DFT results

bismuth orthoborate (BiBO₃) [R3, No. 146] / DFT-HSE06 / computed smallest direct gap 5.20 eV / density 6.48 g/cm^3 / energy relative to the most stable decomposition products 41 meV/atom
titanium(III) oxide (Ti₂O₃) [C2/c, No. 15] / r2SCAN+U / computed smallest direct gap 1.02 eV